DFT results

| compound | symmetry | method | result |
|---|---|---|---|
| Ba2FeS3 | Pnma | r2SCAN+rVV10 | 1D u_rms(Ba) at 0 K 0.039 Å; 1D u_rms(Fe) at 0 K 0.048 Å; 1D u_rms(S) at 0 K 0.054 Å |
| YBiNi2O6 | R3 | r2SCAN+U | 1D u_rms(Y) at 0 K 0.036 Å; 1D u_rms(Bi) at 0 K 0.026 Å; 1D u_rms(Ni) at 0 K 0.039 Å; 1D u_rms(O) at 0 K 0.055 Å |
| PrRhO3 | Pnma | DFT-r2SCAN | 1D u_rms(Pr) at 0 K 0.032 Å; 1D u_rms(Rh) at 0 K 0.030 Å; 1D u_rms(O) at 0 K 0.055 Å |
| monoclinic LaAs₂ (lanthanum diarsenide) | No. 14 | r2SCAN+rVV10 | 1D u_rms(La) at 0 K 0.035 Å; 1D u_rms(As) at 0 K 0.042 Å |
| orthorhombic AlGaMnO₄ | No. 63 | r2SCAN+U | 1D u_rms(Mn) at 0 K 0.043 Å; 1D u_rms(Ga) at 0 K 0.038 Å; 1D u_rms(Al) at 0 K 0.044 Å; 1D u_rms(O) at 0 K 0.054 Å |
| Na2Mg(SeO4)2·2H2O | P-1 | DFT-r2SCAN | 1D u_rms(Na) at 0 K 0.075 Å; 1D u_rms(Mg) at 0 K 0.054 Å; 1D u_rms(H) at 0 K 0.134 Å; 1D u_rms(Se) at 0 K 0.038 Å; 1D u_rms(O) at 0 K 0.065 Å |
| tetragonal Zn₂CdMgTe₄ | No. 121 | r2SCAN+rVV10 | 1D u_rms(Mg) at 0 K 0.062 Å; 1D u_rms(Cd) at 0 K 0.047 Å; 1D u_rms(Zn) at 0 K 0.051 Å; 1D u_rms(Te) at 0 K 0.041 Å |
| tetragonal RhMgSr₂O₆ | No. 87 | DFT-r2SCAN | 1D u_rms(Sr) at 0 K 0.042 Å; 1D u_rms(Mg) at 0 K 0.048 Å; 1D u_rms(Rh) at 0 K 0.029 Å; 1D u_rms(O) at 0 K 0.061 Å |
| Ca3FeN3 | P63/m | DFT-r2SCAN | 1D u_rms(Ca) at 0 K 0.048 Å; 1D u_rms(Fe) at 0 K 0.039 Å; 1D u_rms(N) at 0 K 0.060 Å |
| Ba2NH | R-3m | DFT-r2SCAN | 1D u_rms(Ba) at 0 K 0.042 Å; 1D u_rms(N) at 0 K 0.079 Å; 1D u_rms(H) at 0 K 0.176 Å |
| monoclinic CoNaCs₂F₆ | No. 12 | r2SCAN+U | 1D u_rms(Cs) at 0 K 0.046 Å; 1D u_rms(Na) at 0 K 0.064 Å; 1D u_rms(Co) at 0 K 0.042 Å; 1D u_rms(F) at 0 K 0.070 Å |
| monoclinic Fe₂SeS₃ | No. 6 | DFT-r2SCAN | 1D u_rms(Fe) at 0 K 0.035 Å; 1D u_rms(Se) at 0 K 0.033 Å; 1D u_rms(S) at 0 K 0.042 Å |
| 6R-lead(II) iodide | No. 166 | r2SCAN+rVV10 | 1D u_rms(Pb) at 0 K 0.045 Å; 1D u_rms(I) at 0 K 0.050 Å |
| orthorhombic Mg₄Te₃S | No. 31 | r2SCAN+rVV10 | 1D u_rms(Mg) at 0 K 0.063 Å; 1D u_rms(Te) at 0 K 0.044 Å; 1D u_rms(S) at 0 K 0.056 Å |
| Ca2BiVO6 | Cmc21 | DFT-r2SCAN | 1D u_rms(Ca) at 0 K 0.050 Å; 1D u_rms(Bi) at 0 K 0.031 Å; 1D u_rms(V) at 0 K 0.040 Å; 1D u_rms(O) at 0 K 0.062 Å |
| cubic Cr₄AlZnS₈ | No. 216 | DFT-r2SCAN | 1D u_rms(Zn) at 0 K 0.045 Å; 1D u_rms(Al) at 0 K 0.050 Å; 1D u_rms(Cr) at 0 K 0.042 Å; 1D u_rms(S) at 0 K 0.048 Å |
| Ba7In(BO3)6 | R-3 | DFT-r2SCAN | 1D u_rms(Ba) at 0 K 0.040 Å; 1D u_rms(In) at 0 K 0.035 Å; 1D u_rms(B) at 0 K 0.056 Å; 1D u_rms(O) at 0 K 0.064 Å |
| rhombohedral MnMgO₂ | No. 166 | r2SCAN+U | 1D u_rms(Mg) at 0 K 0.049 Å; 1D u_rms(Mn) at 0 K 0.042 Å; 1D u_rms(O) at 0 K 0.054 Å |
| Cs2NaErCl6 | Fm-3m | r2SCAN+rVV10 | 1D u_rms(Cs) at 0 K 0.053 Å; 1D u_rms(Na) at 0 K 0.067 Å; 1D u_rms(Er) at 0 K 0.037 Å; 1D u_rms(Cl) at 0 K 0.070 Å |
| V3CP | Cmcm | DFT-r2SCAN | 1D u_rms(V) at 0 K 0.039 Å; 1D u_rms(C) at 0 K 0.051 Å; 1D u_rms(P) at 0 K 0.043 Å |
| orthorhombic AlScSe₃ | No. 62 | r2SCAN+rVV10 | 1D u_rms(Sc) at 0 K 0.049 Å; 1D u_rms(Al) at 0 K 0.053 Å; 1D u_rms(Se) at 0 K 0.044 Å |
| hexagonal GaBa₃N₃ | No. 176 | DFT-r2SCAN | 1D u_rms(Ba) at 0 K 0.040 Å; 1D u_rms(Ga) at 0 K 0.042 Å; 1D u_rms(N) at 0 K 0.067 Å |
| monoclinic Al₂Cu₂TeS₃ | No. 5 | DFT-r2SCAN | 1D u_rms(Cu) at 0 K 0.053 Å; 1D u_rms(Al) at 0 K 0.052 Å; 1D u_rms(Te) at 0 K 0.037 Å; 1D u_rms(S) at 0 K 0.050 Å |
| monoclinic Fe₃Si₂O₈ | No. 14 | r2SCAN+U | 1D u_rms(Fe) at 0 K 0.040 Å; 1D u_rms(Si) at 0 K 0.041 Å; 1D u_rms(O) at 0 K 0.054 Å |
| monoclinic SnCoS | No. 14 | DFT-r2SCAN | 1D u_rms(Co) at 0 K 0.037 Å; 1D u_rms(Sn) at 0 K 0.034 Å; 1D u_rms(S) at 0 K 0.044 Å |
| cubic Ga₄Mn | No. 229 | DFT-r2SCAN | 1D u_rms(Mn) at 0 K 0.036 Å; 1D u_rms(Ga) at 0 K 0.046 Å |
| orthorhombic AuLi₃S₂ | No. 72 | DFT-r2SCAN | 1D u_rms(Li) at 0 K 0.095 Å; 1D u_rms(Au) at 0 K 0.039 Å; 1D u_rms(S) at 0 K 0.055 Å |
| monoclinic ZrRhCa₂O₆ | No. 14 | DFT-r2SCAN | 1D u_rms(Ca) at 0 K 0.049 Å; 1D u_rms(Rh) at 0 K 0.028 Å; 1D u_rms(Zr) at 0 K 0.032 Å; 1D u_rms(O) at 0 K 0.057 Å |
| YNiGe2 | Cmcm | DFT-r2SCAN | 1D u_rms(Y) at 0 K 0.040 Å; 1D u_rms(Ni) at 0 K 0.043 Å; 1D u_rms(Ge) at 0 K 0.041 Å |
| orthorhombic WMg₂SrN₄ | No. 31 | DFT-r2SCAN | 1D u_rms(Sr) at 0 K 0.041 Å; 1D u_rms(Mg) at 0 K 0.051 Å; 1D u_rms(W) at 0 K 0.027 Å; 1D u_rms(N) at 0 K 0.055 Å |
| cubic Bi₂K | No. 227 | r2SCAN+rVV10 | 1D u_rms(K) at 0 K 0.071 Å; 1D u_rms(Bi) at 0 K 0.041 Å |
| tetragonal Ir₂LaB₂C | No. 139 | DFT-r2SCAN | 1D u_rms(La) at 0 K 0.034 Å; 1D u_rms(Ir) at 0 K 0.027 Å; 1D u_rms(B) at 0 K 0.058 Å; 1D u_rms(C) at 0 K 0.056 Å |